{"compound": "Al2 Mn1 S1 Se3", "space_group": "#1", "method": "r²SCAN", "Vzz at the Mn nucleus [×10²¹ V/m²]": 1.89, "asymmetry parameter of the electric field gradient at Mn": 0.69, "absolute value of eQV_zz/h at the manganese nucleus [MHz]": 15.1, "highest nuclear quadrupole resonance frequency of manganese [MHz]": 4.21, "Vzz at the S nucleus [×10²¹ V/m²]": -7.17, "asymmetry parameter of the electric field gradient at S": 0.59}
{"compound": "Cl8 Cs3 Cu2 Mn1", "space_group": "#11", "method": "HSE06", "calculated band gap in one spin channel [eV]": 5.13}
{"compound": "Ag3 Ca1 F12 Li4", "space_group": "#204", "method": "r²SCAN", "average volume per atom [Å³ per atom]": 10.7}
{"compound": "As2 Bi1 O8 Rb3", "space_group": "#164", "method": "r²SCAN shifted to the HSE06 gap with spin–orbit coupling", "long-wavelength limit of the optical refractive index n∞": 1.81, "optical permittivity ε_opt": 3.27, "index of refraction at 589 nm": 1.85, "zero-frequency electronic birefringence Δn(0)": 0.022, "double refraction for 589 nm light": 0.024, "Abbe number Vd": 25}
{"compound": "C₁₄H₁₆CuN₄O₅", "space_group": "#2", "method": "r²SCAN+rVV10", "2p-projected electron count per N site in the occupied bands": 3.7, "occupied N 2p band center relative to the valence band maximum [eV]": -4.58, "1s-projected electron count per H site in the occupied bands": 0.6, "occupied H 1s band center relative to the valence band maximum [eV]": -6.06, "3d-projected electron count per Cu site in the occupied bands": 9.2, "occupied Cu 3d band center relative to the valence band maximum [eV]": -2.30}
{"compound": "La2Co2Sn", "space_group": "Cmmm", "method": "r²SCAN", "magnitude of the Co spin magnetic moment with spin-orbit coupling [μ_B]": 1.64}
{"compound": "Ni2 Sn1 Y1", "space_group": "#194", "method": "r²SCAN", "modulus of rigidity [GPa]": 54.2, "Young's modulus E [GPa]": 139, "ν": 0.28, "crystal density [g/cm3]": 7.67, "bulk modulus B [GPa]": 104, "universal elastic anisotropy (AU)": 0.17}
{"compound": "Au1 Cu1 Pt2", "space_group": "#166", "method": "r²SCAN", "bare conduction-electron plasma energy Ep [eV]": 7.01, "lowest principal unscreened plasma frequency [eV]": 5.89, "lowest bulk plasmon energy [eV]": 23.10, "negative of the ratio of the real to the imaginary part of the permittivity at 633 nm": 0.66, "opaque-surface solar absorptance α_sol [%]": 29, "fraction of daylight transmitted by a 10-nm-thick film [%]": 24}
{"compound": "Cr2 O8 Rb1 Sc1", "space_group": "#12", "system": "p-type conduction", "method": "HSE06 with spin–orbit coupling", "thermopower at 900 K for a doping level of 1e+18 cm⁻³ [μV K⁻¹]": 792, "thermopower at 900 K for a doping level of 1e+19 cm⁻³ [μV K⁻¹]": 593, "thermopower at 900 K for a doping level of 1e+20 cm⁻³ [μV K⁻¹]": 395, "thermopower at 900 K for a doping level of 1e+21 cm⁻³ [μV K⁻¹]": 200}
{"compound": "Au4 Nb1 Ta1", "space_group": "#65", "method": "r²SCAN", "L* value": 76, "color coordinate a*": 11, "b* (CIELAB color)": 1, "C*ab": 11}
{"compound": "wurtzite GaN", "space_group": "P63mc", "system": "Ge on Ga's site next to Li on Ga's site", "method": "HSE06", "total magnetic moment in charge state +1 [μ_B]": 2, "total magnetic moment in charge state 0 [μ_B]": 1, "total magnetic moment in charge state -1 [μ_B]": 0}
{"compound": "BaPbF₆ (barium hexafluoroplumbate(IV))", "space_group": "#148", "system": "p-type conduction", "method": "HSE06 with spin–orbit coupling", "remark": "The holes are so heavy that they may hop rather than move in bands, which the calculation assumes", "thermopower at 600 K for a doping level of 1e+18 cm⁻³ [μV K⁻¹]": 868, "thermopower at 600 K for a doping level of 1e+19 cm⁻³ [μV K⁻¹]": 669, "thermopower at 600 K for a doping level of 1e+20 cm⁻³ [μV K⁻¹]": 471, "thermopower at 600 K for a doping level of 1e+21 cm⁻³ [μV K⁻¹]": 274}